First-principles data

BaPdPtGa (R3m); r2SCAN; Vzz at the Ba nucleus -16.7 ×10²¹ V/m²; EFG asymmetry (Ba) 0.00; abs(CQ) for Ba 95.3 MHz; highest nuclear quadrupole resonance frequency of barium 47.6 MHz; Vzz at the Pd nucleus 8.66 ×10²¹ V/m²; EFG asymmetry (Pd) 0.00